First-principles data

Y8Pt3Te4S (R-3m) was studied in r2SCAN+rVV10, where its Drude plasma energy ħΩ_p equals 2.06 eV, its r.m.s. Fermi speed equals 2.55 ×10⁵ m/s, its bulk resistivity × electron mean free path equals 33.0 ×10⁻¹⁶ Ω m², its lowest plasma frequency ω_p equals 1.76 eV, its max. plasma freq. equals 2.57 eV and its resistivity–mean free path product along the best axis equals 23.0 ×10⁻¹⁶ Ω m².